Ca2Mn(AsO4)2·2H2O (P-1) by r2SCAN+U → nearest-neighbour bond length d(H–O) 0.99 Å, nearest-neighbour bond length d(As–O) 1.67 Å, nearest-neighbour bond length d(Mn–O) 2.12 Å, nearest-neighbour bond length d(Ca–O) 2.33 Å
tetragonal CaAgCu2F8 (I-4, #82) by r²SCAN (remark: has imaginary modes; may be too low, without LO-TO splitting) → highest phonon frequency ω_max 537 cm-1
trigonal Gd2H2BrCl3 (P3m1, #156) by r2SCAN+rVV10 → ΔEf -2.0 eV/atom
Ag(111) on top of VN(001) by r2SCAN+rVV10 → contact angle 83.0 degrees, vertical distance across the interface 2.50 Å
tetragonal Rb2BaU2S7 (I4/mmm, #139) by r2SCAN+rVV10 → size of the spin moment per uranium atom with spin-orbit interaction included 1.05 μB
YLF (LiYF4), on the r2SCAN structure by G0W0@r2SCAN → calculated band gap 12.5 eV; vs measured: band gap 10.3 eV (scheelite, single crystal)
orthorhombic Y2ScAlN4 (Pmmm, #47) by HSE → calculated min. direct gap 1.430 eV
orthorhombic NiPt3 (Imm2, #44) by r²SCAN → lightness in the CIE L*a*b* color space 86, a* (CIELAB colour) 1, CIE 1976 b* coordinate 4, CIELAB chroma 4
Sr3SbP (Pnma), 121Sb Mössbauer spectrum by r2SCAN+rVV10 → chemical isomer shift of antimony with respect to InSb 1.19 mm/s, signed quadrupole coupling constant (QCC) of Sb 2.20 mm/s, electric field gradient Vzz at Sb -5.02 ×10²¹ V/m², Sb-site field-gradient asymmetry parameter 0.27
triclinic Zr2ON2 (P1, #1), oxygen vacancy defect, site 1a at 0.52 0.06 0.84 by r2SCAN with HSE06 band edges (remark: further charges may be stable) → (2+/1+) double donor level above the valence band 1.53 eV, (2+/1+) double donor level below the conduction band 1.11 eV, (1+/0) donor level above the valence band 2.08 eV, (1+/0) donor level below the conduction band 0.57 eV
I4/mmm In(110) deposited on Pm-3m ErMg(100) by r2SCAN+rVV10 → separation work 2.34 J/m2, shortest distance across the interface 3.03 Å, ΔΦ (In relative to ErMg) 0.984 eV
orthorhombic SrAg2In (Pnma, #62) by r²SCAN → atomic volume 25 Å³/atom
K2Cr2NpS6 (C2/m) by r²SCAN → convex hull distance ΔE_hull 2 meV atom⁻¹, atomization energy per atom 4.26 eV/atom, calculated density 3.87 g/cm3
Y2PdAg (P4/mmm) by r²SCAN → softest optical mode frequency at q = 0 (negative if unstable) 81.54 cm-1
monoclinic Li2MgPt2O6 (C2/m, #12) by r²SCAN → electron DOS effective mass 4.9 m₀, Nc at room temperature 2.7e+20 cm^-3, splitting between the lowest and second-lowest conduction bands 0.28 eV, hole mass 2.1 m₀, hole DOS mass mdh 2.5 m₀, VB effective density of states at room temperature 9.7e+19 cm^-3
tetragonal Sc2Ni4ZnGa3 (P-4m2, #115) by r²SCAN → atomic volume 15 Å³/atom